Simulation summary

r²SCAN gives Bi₃Au₈La in R3m an intensity reflection coefficient at 450 nm of 59 %, an intensity reflection coefficient at 550 nm of 61 %, an intensity reflection coefficient at 633 nm of 61 % and an intensity reflection coefficient at 650 nm of 61 %. r²SCAN gives SrPt3Si in C2/m an intensity reflection coefficient at 450 nm of 49 %, an intensity reflection coefficient at 550 nm of 55 %, an intensity reflection coefficient at 633 nm of 56 % and an intensity reflection coefficient at 650 nm of 57 %. r²SCAN gives BeZr₂As in P2₁/m an intensity reflection coefficient at 450 nm of 42 %, an intensity reflection coefficient at 550 nm of 44 %, an intensity reflection coefficient at 633 nm of 46 % and an intensity reflection coefficient at 650 nm of 47 %. r²SCAN gives Sn₅In₂Mg in Imm2 an intensity reflection coefficient at 450 nm of 85 %, an intensity reflection coefficient at 550 nm of 86 %, an intensity reflection coefficient at 633 nm of 87 % and an intensity reflection coefficient at 650 nm of 87 %. r²SCAN+rVV10 predicts that Bi₄AuPt₂ in Fd3̄m has an intensity reflection coefficient at 450 nm of 65 %, an intensity reflection coefficient at 550 nm of 59 %, an intensity reflection coefficient at 633 nm of 57 % and an intensity reflection coefficient at 650 nm of 57 %. r²SCAN predicts that Ni₅Ba in P6/mmm has an intensity reflection coefficient at 450 nm of 53 %, an intensity reflection coefficient at 550 nm of 57 %, an intensity reflection coefficient at 633 nm of 60 % and an intensity reflection coefficient at 650 nm of 61 %. r²SCAN predicts that Pt₈MgCa₃ in R3m has an intensity reflection coefficient at 450 nm of 55 %, an intensity reflection coefficient at 550 nm of 55 %, an intensity reflection coefficient at 633 nm of 60 % and an intensity reflection coefficient at 650 nm of 60 %. r²SCAN predicts that YMg6Ni6 in Immm has an intensity reflection coefficient at 450 nm of 49 %, an intensity reflection coefficient at 550 nm of 56 %, an intensity reflection coefficient at 633 nm of 65 % and an intensity reflection coefficient at 650 nm of 66 %. r²SCAN gives Cu3GaSe4 in I-42m an intensity reflection coefficient at 450 nm of 16 %, an intensity reflection coefficient at 550 nm of 8 %, an intensity reflection coefficient at 633 nm of 8 % and an intensity reflection coefficient at 650 nm of 18 %. r²SCAN gives RhNi₄La₂Sb₃ in P4̄m2 an intensity reflection coefficient at 450 nm of 43 %, an intensity reflection coefficient at 550 nm of 44 %, an intensity reflection coefficient at 633 nm of 46 % and an intensity reflection coefficient at 650 nm of 47 %. r²SCAN gives CdHg₂La in Fm3̄m an intensity reflection coefficient at 450 nm of 47 %, an intensity reflection coefficient at 550 nm of 53 %, an intensity reflection coefficient at 633 nm of 69 % and an intensity reflection coefficient at 650 nm of 72 %. r²SCAN predicts that Mo₃Nb₄Ti₂ in P3̄m1 has an intensity reflection coefficient at 450 nm of 58 %, an intensity reflection coefficient at 550 nm of 59 %, an intensity reflection coefficient at 633 nm of 59 % and an intensity reflection coefficient at 650 nm of 59 %.